CaZnGe (P6̄m2) by PBEsol -> volume of the unit cell 191.6 Å³, number of atoms in the cell 9
BiFeO₃ (R3m) by PBE -> volume of the unit cell (hexagonal axes, 15 atoms) 199.5 Å³
Si₂GeO₆ (C222) by r²SCAN -> volume of the unit cell (18 atoms) 260.7 Å³, volume per atom 14.48 Å³
TcSe₂O₆ (Imm2) by r2SCAN+rVV10 -> volume of the unit cell 236.2 Å³, number of atoms in the cell 18
BaS (P6₃/mmc) by r2SCAN+rVV10 -> volume of the unit cell (Z = 2) 128.4 Å³
Cu₂Al₃ (I4/mmm) by r2SCAN+rVV10 -> volume of the unit cell 136.9 Å³, number of formula units Z 2
Cs₂PdC₂ (P3̄m1) by r²SCAN -> volume of the unit cell 147.3 Å³, number of atoms in the cell 5
AgCl₂ (P2/c) by HSE06 -> volume of the unit cell 353.6 Å³, number of formula units Z 4
CaGeO₃ (P1̄) by r²SCAN -> volume of the unit cell (Z = 6) 404.7 Å³
Ti₃Ru₂Tl₃ (P6̄2m) by r²SCAN -> volume of the unit cell (8 atoms) 145.1 Å³, volume per atom 18.14 Å³
La₄PtAsS₂ (P2/m) by r2SCAN+rVV10 -> volume of the unit cell 215.8 Å³, number of formula units Z 1, volume per atom 26.98 Å³
Ta4SiTe4 (Pbam) by r²SCAN -> volume of the unit cell (36 atoms) 1004 Å³
LiMgH₂(BH₄) (P4̄2m) by r²SCAN -> volume of the unit cell (Z = 1) 84.06 Å³
Li₇BiO₆ (R3) by PET-OMAD-S (machine-learned potential) -> volume of the unit cell (hexagonal axes) 412.7 Å³, number of formula units Z 3, volume per atom 9.827 Å³
Au₉Li (Pmmm) by HISS -> volume of the unit cell (Z = 1) 172.1 Å³
CuTe₂I (P2₁/c) by HSE06+D3 -> volume of the unit cell (16 atoms) 462.2 Å³
Zn₃Al₂S₆ (R3) by r2SCAN+rVV10 -> volume of the unit cell (hexagonal axes) 672.5 Å³, number of atoms in the cell 33
Ag2AlGaSe4 (Ama2) by SevenNet-l3i5 (machine-learned potential) -> volume of the unit cell 830.1 Å³, number of formula units Z 4, volume per atom 25.94 Å³
CuBiTe₂ (R3̄m) by PBEsol -> volume of the unit cell (hexagonal axes) 308.4 Å³, number of atoms in the cell 12, volume per atom 25.70 Å³
Ba₄AsBrCl₄ (Cm) by HSE06 -> volume of the unit cell 752.0 Å³, number of atoms in the cell 20, volume per atom 37.60 Å³
MnZr₃S₈ (R3̄m) by r2SCAN+rVV10 -> volume of the unit cell (hexagonal axes, Z = 3) 801.4 Å³, volume per atom 22.26 Å³
Li2AgSn (Fm-3m) by SCAN -> volume of the unit cell 268.0 Å³, number of atoms in the cell 16
CdPtH₆ (R3̄) by SevenNet-l3i5 (machine-learned potential) -> volume of the unit cell (hexagonal axes, Z = 3) 249.2 Å³
V₃Ni₂ (Fmmm) by SOGGA -> volume of the unit cell (20 atoms) 233.5 Å³
AuZn (P213) by PET-OMat-S (machine-learned potential) -> volume of the unit cell 131.8 Å³, number of atoms in the cell 8
BaSr₂Hf₃O₉ (P4/mmm) by PBEsol -> volume of the unit cell (Z = 1) 210.2 Å³
Ag₃UO₄ (I4/mmm) by PBEsol -> volume of the unit cell 230.2 Å³, number of formula units Z 2, volume per atom 14.39 Å³
Nd₂FeCrO₆ (P4/mmm) by PET-OMat-S (machine-learned potential) -> volume of the unit cell 118.2 Å³, number of formula units Z 1
CoPdNi₄ (Cmmm) by SevenNet-0 (machine-learned potential) -> volume of the unit cell 139.9 Å³, number of atoms in the cell 12
Mg2Cd2ZnTe5 (R3m) by PET-OMat-S (machine-learned potential) -> volume of the unit cell (hexagonal axes) 1027 Å³, number of atoms in the cell 30
In₅Si₂ (P4/mmm) by r²SCAN -> volume of the unit cell (7 atoms) 197.0 Å³
Sm₂HfS₅ (Pnma) by r²SCAN -> volume of the unit cell 669.4 Å³, number of atoms in the cell 32